Simulation summary

## Y7ScPd40Sn8 (space group I4/mmm)
r²SCAN results
net moment per formula unit: 0.00 μB

## Ru4SiGe (space group P-6m2)
PBEsol results
remark: another spin order may be lower
net moment: 1.22 μB/formula unit

## Ta2C (space group R-3m)
r²SCAN results
total spin moment: 0.00 μB/formula unit

## AgMoF8 (space group P2_1)
r²SCAN+U results
net moment: 0.00 μB/formula unit